With HSE06, we obtain for Y5V2O12 in C2/m a calculated E_g^dir of 1.91 eV. Calculations on Li₂BaGeTe₄ in I4̄2m with HSE06 yield a calculated E_g^dir of 0.95 eV and a calculated SOC-corrected band gap of 0.95 eV. Calculations on Zn₂MoO₄(TeO₃) in P2₁ with GW (G0W0 from r2SCAN) yield a calculated E_g^dir of 5.78 eV, a quasi-particle pole strength at the valence band top of 0.77, a quasiparticle weight at the conduction band minimum of 0.79, a calculated SOC-corrected band gap of 5.77 eV and a calculated smallest same-k valence-to-conduction gap with SOC of 5.77 eV. With HSE06, we obtain for AgCuNiO4 in P2/m a calculated E_g^dir of 0.39 eV. Calculations on Tl₂GaPaF₈ in I4̄m2 with HSE06 yield a calculated E_g^dir of 4.40 eV, a calculated SOC-corrected band gap of 4.13 eV and a calculated smallest same-k valence-to-conduction gap with SOC of 4.19 eV. Calculations on CsLiHfSe₃ in P2₁/m with HSE06 yield a calculated E_g^dir of 1.92 eV, a calculated SOC-corrected band gap of 1.79 eV and a calculated smallest same-k valence-to-conduction gap with SOC of 1.79 eV. With HSE06, we obtain for Li2BeGeO4 in I-4 a calculated E_g^dir of 6.53 eV and a calculated SOC-corrected band gap of 6.53 eV. Calculations on Li₄CrReO₆ in C2 with HSE06 yield a calculated E_g^dir of 1.78 eV. With HSE06, we obtain for Ba₃Sn₂Sb₄ in C2/c a calculated E_g^dir of 0.70 eV, a calculated SOC-corrected band gap of 0.57 eV and a calculated smallest same-k valence-to-conduction gap with SOC of 0.63 eV. Calculations on NaTlB₂Cl₈ in R3̄ with HSE06 yield a calculated E_g^dir of 6.66 eV, a calculated SOC-corrected band gap of 5.93 eV and a calculated smallest same-k valence-to-conduction gap with SOC of 6.06 eV. With HSE06, we obtain for C₆H₁₄O in C2/m a calculated E_g^dir of 6.81 eV and a calculated SOC-corrected band gap of 6.81 eV. With r2SCAN+U, we obtain for CsK₂PuO₅ in Immm a calculated E_g^dir of 2.05 eV and a calculated SOC-corrected band gap of 1.44 eV.